Simulation summary

compound	symmetry	functional	HSE06 thermal pressure coefficient at room temperature [MPa/K]	K$_{R}$ (300 K, HSE06) [GPa]	specific heat at constant pressure at room temperature calculated with HSE06 [J/(mol K)]	α$_{a}$(300 K) from HSE06 [ppm/°C]	b-axis CTE (HSE06, 300 K) [ppm/°C]	thermal expansion coefficient along the c axis at room temperature (HSE06) [ppm/°C]
MgZrO3	R3c	first-order quasi-harmonic phonons in HSE06 (with r2SCAN's k-mesh correction)	3.83	158.4	96.5	7.4	7.4	9.2